First-principles data

r²SCAN+U run on NiSO4 in Pmn21 finished: S_vib at 50 K = 4.2 J/(mol K), S_vib at 100 K = 20.4 J/(mol K), S_vib at 200 K = 60.0 J/(mol K), S_vib at 298 K = 94.2 J/(mol K), S_vib at 600 K = 174.0 J/(mol K), S_vib at 1000 K = 243.0 J/(mol K); vs experimental value: NiSO4 (Cmcm): standard entropy 92 J/(mol K) (298.15 K)
r²SCAN+rVV10 run on SnBSe3 in P1 finished: S_vib at 50 K = 27.5 J/(mol K), S_vib at 100 K = 67.0 J/(mol K), S_vib at 200 K = 126.5 J/(mol K), S_vib at 298 K = 168.0 J/(mol K), S_vib at 600 K = 249.0 J/(mol K), S_vib at 1000 K = 311.0 J/(mol K)
r²SCAN run on benitoite-type TlGe3TaO9 finished: S_vib at 50 K = 50 J/(mol K), S_vib at 100 K = 116 J/(mol K), S_vib at 200 K = 234 J/(mol K), S_vib at 298 K = 326 J/(mol K), S_vib at 600 K = 529 J/(mol K), S_vib at 1000 K = 697 J/(mol K)
r²SCAN+rVV10 run on ZrS2 in R-3m finished: S_vib at 50 K = 9.0 J/(mol K), S_vib at 100 K = 25.8 J/(mol K), S_vib at 200 K = 60.0 J/(mol K), S_vib at 298 K = 85.5 J/(mol K), S_vib at 600 K = 135.0 J/(mol K), S_vib at 1000 K = 172.5 J/(mol K); vs experimental value: ZrS2 (P-3m1): standard entropy 18.7 cal/(mol K) (298 K)
r²SCAN run on hexagonal-diamond Ge finished: S_vib at 50 K = 3.2 J/(mol K), S_vib at 100 K = 10.0 J/(mol K), S_vib at 200 K = 22.4 J/(mol K), S_vib at 298 K = 31.2 J/(mol K), S_vib at 600 K = 47.9 J/(mol K), S_vib at 1000 K = 60.5 J/(mol K); vs experimental value: Ge (cubic, Fd-3m): standard entropy 31 J/(mol K)
r²SCAN run on CaAsP2 in P-1 finished: S_vib at 50 K = 9.6 J/(mol K), S_vib at 100 K = 34.4 J/(mol K), S_vib at 200 K = 80.4 J/(mol K), S_vib at 298 K = 114.4 J/(mol K), S_vib at 600 K = 180.0 J/(mol K), S_vib at 1000 K = 230.0 J/(mol K)
r²SCAN run on Ba2GaNbO6 in Fm-3m finished: S_vib at 50 K = 13 J/(mol K), S_vib at 100 K = 54 J/(mol K), S_vib at 200 K = 145 J/(mol K), S_vib at 298 K = 219 J/(mol K), S_vib at 600 K = 374 J/(mol K), S_vib at 1000 K = 497 J/(mol K)
r²SCAN+rVV10 run on Na2ZnBr4 in Pnma finished: S_vib at 50 K = 58.8 J/(mol K), S_vib at 100 K = 135.1 J/(mol K), S_vib at 200 K = 238.7 J/(mol K), S_vib at 298 K = 305.2 J/(mol K), S_vib at 600 K = 424.9 J/(mol K), S_vib at 1000 K = 513.8 J/(mol K)